DFT results

Calculations on NaMg2 (Cmcm, No. 63) with DFT (PBEsol) yield a mean distance from Mg to its 12 nearest neighbours of 3.297 Å.